With r²SCAN+rVV10, we obtain for LiScGeS4 in P4122, #91 a magnetic moment of 0.00 μB/atom.

With DFT (r2SCAN), we obtain for MgHgS2 in R3m, #160 a one-dimensional rms displacement of Mg atoms at 0 K of 0.061 Å, a one-dimensional rms displacement of Hg atoms at 0 K of 0.047 Å and a one-dimensional rms displacement of S atoms at 0 K of 0.055 Å.

With PBEsol against the same mixture relaxed again, we obtain for NiP (nickel monophosphide) in Pbca, #61 (compare: mixture) an energy above the competing phase assemblage at the GGA-PBEsol level of 19 meV per atom.

With DFT (r2SCAN), we obtain for Ba3Zn2Ga in C2/c, #15 a number of electrons in occupied 5p states per Ba atom of 6.0, a mean energy of the filled barium 5p states measured from the Fermi level of -14.33 eV, a number of electrons in occupied 3d states per Zn atom of 10, a mean energy of the filled zinc 3d states measured from the Fermi level of -7.24 eV, a number of electrons in occupied 4s states per Ga atom of 1.7 and a mean energy of the filled gallium 4s states measured from the Fermi level of -5.87 eV.